First-principles data

r2SCAN meta-GGA predicts that Co4HfSi2Ti (#123) has a volume of the unit cell of 98.56 Å³ and a number of formula units Z of 1.

r2SCAN meta-GGA predicts that MnTaZr2 (#99) has a volume of the unit cell (Z = 1) of 73.40 Å³.

r2SCAN meta-GGA gives Sr8MgIn2 (Immm) a volume of the unit cell (22 atoms) of 921.1 Å³.

r2SCAN meta-GGA gives N2TiZr (#123) a volume of the unit cell of 43.80 Å³, a number of formula units Z of 1 and a volume per atom of 10.95 Å³.

r2SCAN meta-GGA gives As3SiTi2 (#115) a volume of the unit cell (6 atoms) of 96.84 Å³.

r2SCAN+D4 predicts that KLa7Pt2Rh2Te6 (#164) has a volume of the unit cell of 555.1 Å³ and a number of formula units Z of 1.

HSE06 hybrid DFT gives BiInSe2 (#160) a volume of the unit cell (hexagonal axes, 12 atoms) of 362.5 Å³.

GFN1-xTB (tight binding) gives Co3MoSi4 (#146) a volume of the unit cell (hexagonal axes, Z = 3) of 313.1 Å³.